## orthorhombic ordered InI0.25Cl0.75 (Cmmm, orthorhombic)
HSE results
computed band gap: 1.40 eV

## monoclinic NiTa2Se6 (C2/m, monoclinic)
HSE results
computed band gap: 0.00 eV

## hexagonal Al3Y5 (P63/mcm, hexagonal)
r²SCAN results
computed band gap: 0.00 eV

## KRbNa2Se2 (P4mm)
DSH results
computed band gap: 3.94 eV

## AsSO5 (P-1)
HSE results
computed band gap: 3.03 eV

## monoclinic AlZn3Ca2 (Cm, monoclinic), (010) facet, 6.7 Å thick layer
HSE results
computed band gap: 0.00 eV

## Nb4InAlC2 (P-6m2), on the lattice of V4InAlC2
HSE results
computed band gap: 0.00 eV

## Lu2NCl3 (C2/m)
HSE results
computed band gap: 3.12 eV

## monoclinic Sn2UK2S6 (C2/m, monoclinic)
HSE results
computed band gap: 1.42 eV

## rhombohedral Zr2SnSrO6 (R3, rhombohedral), pressure: 8 GPa
HSE results
computed band gap: 3.71 eV

## orthorhombic GaVTi6 (Amm2, orthorhombic)
r²SCAN results
computed band gap: 0.00 eV

## PbIn2SnO6 (R-3), at 6 GPa
GLLB-SC results
computed band gap: 3.29 eV

## monoclinic TaInO4 (C2, monoclinic)
r²SCAN results
computed band gap: 3.88 eV

## monoclinic MgBaRb2Cl6 (P21/c, monoclinic)
HSE results
computed band gap: 6.63 eV

## Rb3K4O2I3 (Immm)
HSE results
computed band gap: 2.09 eV

## Rb2PtI2Br4 (I4/mmm)
HSE results
computed band gap: 1.39 eV

## trigonal AlHgCsCl6 (P312, trigonal)
AM05 results
computed band gap: 2.79 eV

## monoclinic Ga2GeCl8 (C2/m, monoclinic)
r2SCAN+rVV10 results
computed band gap: 3.84 eV

## hexagonal Na3Ba3As2Bi (P-62m, hexagonal)
HISS+SOC results
computed band gap: 1.23 eV

## triclinic C14H14N4O6 (P-1, triclinic), uniaxial strain ∥ [010]: +2.4%, transverse dimensions constant
r2SCAN+D3(BJ) results
computed band gap: 2.12 eV

## HfTi2SbN2 (P63/mmc)
GGA-PBEsol results
computed band gap: 0.00 eV

## trigonal ordered Al0.5Ga0.5N (P3m1, trigonal), superlattice, 1/1 stacking
DD-RSH-CAM results
computed band gap: 4.91 eV

## Heusler AlMnNi2
GGA-PBEsol results
computed band gap: 0.00 eV

## triclinic ordered Ba0.25Sr0.75BiO3 (P1, triclinic)
HSE results
computed band gap: 1.09 eV

## monoclinic ordered Mg0.75Cd0.25S0.25Se0.25Te0.5 (Cm, monoclinic)
HSE results
computed band gap: 2.38 eV

## rhombohedral MnLa2CdO6 (R-3, rhombohedral), with the lattice vectors of MgLa2MnO6
B3LYP results
computed band gap: 4.30 eV

## orthorhombic FeTbO3 (Pnma, orthorhombic)
r²SCAN results
remark: 4f levels left out
computed band gap: 1.65 eV

## rhombohedral CaMgO2 (R3m, rhombohedral), pressure: 4 GPa
GGA-PBEsol results
computed band gap: 3.16 eV

## tetragonal Bi2LaO4I (P4/mmm, tetragonal)
r²SCAN results
computed band gap: 1.59 eV

## tetragonal Al2CuAgSe4 (I-4, tetragonal), pressure: 4 GPa
HSE results
computed band gap: 2.45 eV

## monoclinic Cu5AgNi2 (C2/m, monoclinic), (010) biaxial strain, ε = -1%
HISS results
computed band gap: 0.00 eV

## tetragonal ordered CdSn0.5Si0.5As2 (I-4, tetragonal)
HSE results
computed band gap: 0.88 eV